Task: estimate the DFT (PBEsol) result for intermetallic Cu3In (space group Pm-3m, no. 221) (on the lattice of Cu3Al).
Answer: electron-phonon coupling constant λ 0.214 and electron mean free path λ (300 K) 23.19 nm

Q: What does DFT (r2SCAN) give for ordered Sr0.5Ca0.5Ag (space group Amm2, no. 38)?
A: The electron-phonon coupling constant λ is 0.258 and the electron mean free path λ (300 K) is 12.99 nm.

Q: What does DFT (PBEsol) give for Li2PtSb (space group F-43m)?
A: The electron-phonon coupling constant λ is 0.514 and the electron mean free path λ (300 K) is 7.513 nm.

Task: estimate the DFT (PBEsol) result for ZnZr3 (space group Cmcm) (on the lattice of MgZr3) (remark: doubtful).
Answer: electron-phonon coupling constant λ 1.479 and electron mean free path λ (300 K) 0.767 nm

Q: What does DFT (r2SCAN) give for PtZn2Cu (space group Cmmm)?
A: The electron-phonon coupling constant λ is 0.351 and the electron mean free path λ (300 K) is 14.09 nm.

Task: estimate the DFT (r2SCAN) result for intermetallic VIr3 (space group Pmmn, no. 59).
Answer: electron-phonon coupling constant λ 0.400 and electron mean free path λ (300 K) 6.389 nm

Task: estimate the DFT (r2SCAN) result for titanium vanadium tungsten nitride (TiVW2N2) (space group Imm2, no. 44).
Answer: electron-phonon coupling constant λ 0.486 and electron mean free path λ (300 K) 4.493 nm